{"formula": "Li₄PbSe₂I₂", "sg": "P4/mmm, No. 123", "xc": "PBEsol", "unit cell volume [Å³]": 242.4, "number of formula units Z": 1}
{"formula": "AgGa₂AsSe₂", "sg": "I4̄m2, No. 119", "xc": "HSE06", "volume of the unit cell (12 atoms) [Å³]": 293.4}
{"formula": "Pt₄S₃Se₅", "sg": "Cm, No. 8", "xc": "r²SCAN+D3(BJ)-ATM", "conventional cell volume [Å³]": 493.8, "number of formula units Z": 2, "volume per atom [Å³]": 20.57}
{"formula": "Nd₂MgSe₄", "sg": "Fd3̄m, No. 227", "xc": "r²SCAN+rVV10", "unit cell volume [Å³]": 1677, "number of formula units Z": 8, "volume per atom [Å³]": 29.94}
{"formula": "CoO₂", "sg": "C2/m, No. 12", "xc": "r²SCAN+U", "unit-cell volume [Å³]": 251.0, "number of atoms in the cell": 24}
{"formula": "Sn₂GeTe₃", "sg": "P3̄m1, No. 164", "xc": "MS2", "unit-cell volume (Z = 1) [Å³]": 174.4}
{"formula": "CaGe2O5", "sg": "P-1", "xc": "PET-OMAD-S+D3(BJ) (machine-learned potential)", "cell volume V (Z = 2) [Å³]": 178.0, "volume per atom [Å³]": 11.12}
{"formula": "K2BaTe2", "sg": "P-3m1", "xc": "r²SCAN+rVV10", "unit-cell volume (Z = 1) [Å³]": 214.8}
{"formula": "CsMgH3", "sg": "Pnma", "xc": "r2SCAN", "unit cell volume [Å³]": 459.2, "number of atoms in the cell": 20}
{"formula": "Ta2NbN3", "sg": "P63/mmc", "xc": "PBEsol", "unit cell volume [Å³]": 127.2, "number of atoms in the cell": 12}
{"formula": "In₄NPAs₂", "sg": "Amm2, No. 38", "xc": "r2SCAN", "unit cell volume (16 atoms) [Å³]": 386.6}
{"formula": "O2-LiCoO2", "sg": "P63mc", "xc": "PBEsol", "volume of the unit cell (8 atoms) [Å³]": 63.76, "volume per atom [Å³]": 7.970}
{"formula": "Li8Sb2Te", "sg": "I4/mmm", "xc": "PBEsol", "conventional cell volume [Å³]": 408.5, "number of atoms in the cell": 22}
{"formula": "ordered Hg₀.₂Cd₀.₈Se₀.₈Te₀.₂", "sg": "Imm2, No. 44", "xc": "PBEsol", "cell volume (20 atoms) [Å³]": 588.2}
{"formula": "MoCr₂", "sg": "Fd3̄m, No. 227", "xc": "PBEsol", "cell volume [Å³]": 305.3, "number of atoms in the cell": 24}
{"formula": "Cs2RbRhF6", "sg": "R-3", "xc": "SevenNet-0 (machine-learned potential)", "unit cell volume (hexagonal axes) [Å³]": 624.7, "number of atoms in the cell": 30}
{"formula": "cristobalite-type BPO₄", "xc": "rSCAN", "unit cell volume (12 atoms) [Å³]": 125.6}
{"formula": "Nb₃RuMo₄", "sg": "P4/mmm, No. 123", "xc": "MACE-MPA-0 (machine-learned potential)", "cell volume V [Å³]": 130.6, "number of atoms in the cell": 8, "volume per atom [Å³]": 16.33}
{"formula": "tetragonal CaTiO₃", "xc": "PBEsol", "unit-cell volume [Å³]": 221.8, "number of atoms in the cell": 20, "volume per atom [Å³]": 11.09}
{"formula": "K2Sn2CS", "sg": "P3m1", "xc": "PBE", "unit-cell volume (6 atoms) [Å³]": 154.1, "volume per atom [Å³]": 25.68}
{"formula": "ZrIrSi", "sg": "Pnma", "xc": "optB88-vdW", "cell volume V (12 atoms) [Å³]": 197.0}
{"formula": "Pd₈Sn₂Se", "sg": "C2/m, No. 12", "xc": "r2SCAN", "volume of the unit cell [Å³]": 363.4, "number of formula units Z": 2}
{"formula": "anti-ThCr2Si2-type Gd₂BiO₂", "xc": "PBEsol", "volume of the unit cell (10 atoms) [Å³]": 202.0}
{"formula": "ordered In₀.₈₇₅Ga₀.₁₂₅N", "sg": "P3m1, No. 156", "xc": "PBEsol", "volume of the unit cell (16 atoms) [Å³]": 239.8, "volume per atom [Å³]": 14.99}